LaAg2GeSi in I4mm was studied in r²SCAN, where its density equals 7.438 g/cm³, its mean distance to the nearest neighbour equals 2.649 Å, its lattice constant a equals 4.336 Å, its lattice constant c equals 10.81 Å and its mean distance from the Ag site to its 4 nearest neighbours equals 2.641 Å.